ordered MgSe0.2S0.8 (R-3m, No. 166)
functional: the study of doping limits (r²SCAN+rVV10, against HSE06's band edges)
p-type Fermi-level pinning energy above the valence-band maximum: -0.34 eV
EC − EF at the n-type doping limit: 0.66 eV

Ag2HgSiTe4 (I-42m)
functional: r²SCAN+rVV10
DOS-weighted average phonon frequency ωav: 120 cm-1
Debye characteristic temperature from the first moment of the phonon spectrum: 230 K
width of the widest forbidden frequency range between phonon bands: 163 cm-1
energy of zero-point lattice vibrations: 22.3 meV per atom
specific heat at constant volume at 298 K: 0.200 J/g·K

LaTiSbO6 (P-31c, No. 163)
functional: DFT-r2SCAN
E_form: -2.8 eV/atom

pyrochlore Bi2Sn2O7 (Fd-3m), holes
functional: HSE06 + SOC
peak τ-scaled power factor σS²/τ at room temperature: 24 ×10¹⁰ W/(m K² s)
peak τ-scaled power factor σS²/τ at 600 K: 25 ×10¹⁰ W/(m K² s)
peak τ-scaled power factor σS²/τ at 900 K: 22 ×10¹⁰ W/(m K² s)

RbCaPuBr6 (P-31c, No. 163)
functional: r²SCAN+U
site-projected magnetic moment of Pu: 4.81 Bohr magnetons

TiGeSe4 (Cmc21)
functional: r²SCAN+rVV10
energy above the convex hull: 49 meV per atom
crystal binding energy relative to isolated atoms: 4.05 eV/atom
D_calc: 5.27 g/cc

Zr4CoNi (I422, No. 97)
functional: DFT-r2SCAN
total magnetic moment per atom: 0.0 μB per atom

V2Ni9Al (P4/mmm, No. 123)
functional: DFT-r2SCAN
magnitude of the Al quadrupole coupling constant: 0.201 MHz
highest pure quadrupole resonance frequency of aluminum: 0.060 MHz

SrB5O7F3 (Cmc21)
functional: DFT-r2SCAN
electron effective mass for density of states calculations: 0.62 m₀
effective DOS Nc (T = 300 K): 1.2e+19 per cm³
spacing of the two lowest CBs: 0.96 eV
hole eff. mass: 4.2 m₀
m*_DOS,h: 5.5 m₀
effective density of states in the valence band at room temperature: 3.3e+20 per cm³

Cd3(AsO4)2 (P21/c), Si on As's site, site 4e at 0.08 0.64 0.89
functional: r²SCAN with HSE06 band edges
remark: further charges may be stable
zero-phonon line (ZPL) for electron capture at q = 0: 1.86 eV
dFC (electron capture, initial charge state 0): 1.42 eV
⟨ħω⟩ (e⁻ capture, initial q = 0): 52 meV
S (Huang–Rhys, lower bound) for e⁻ capture at q = 0: 27.2
classical barrier for nonradiative electron capture in the 0 charge state: 0.03 eV

Mn5Ti(PO4)6 (P1)
functional: r²SCAN+U
conduction-band effective mass at 4° from [110]: 0.85 m₀
conduction-band effective mass at 4° from [1−10]: 0.91 m₀
electron effective mass in a direction tilted 3 degrees from the perpendicular to the ab plane: 28 m₀

SnPt3Se8 (C2/m, No. 12)
functional: optB88-vdW
density of states within about 0.4 eV of the Fermi energy: 0.179 states/eV per atom

Hf3Cu2Ag (P4/nmm, No. 129), point defect V_Cu⁰
functional: DFT-r2SCAN
vacancy-induced Δμ_tot: 0.18 Bohr magnetons

cubic calcium oxide (100) covered by tetragonal barium titanate (110)
functional: r²SCAN+rVV10
work of separation (WoS): 0.710 J/m²
shortest interatomic distance across the interface: 2.27 angstrom
interfacial dipole shift: 0.563 eV

MgHgZn3Te5 (Cm), neutral Mg-on-Zn antisite (site 2 of 3), 30-atom cell
functional: sX-LDA
calculated widest DOS gap near the Fermi level EF: 1.194 eV
calculated HOMO-LUMO gap: 1.194 eV

Bi2TeS2 (R3m, No. 160)
functional: r²SCAN and r²SCAN+rVV10
remark: signs depend on the cell's orientation
electronic contribution to the electro-optic coefficient r33: -2.64 pm/V
electronic contribution to the electro-optic coefficient r51: -3.23 pm/V
electronic contribution to the electro-optic coefficient r22: -4.00 pm/V
electronic contribution to the electro-optic coefficient r13: -1.94 pm/V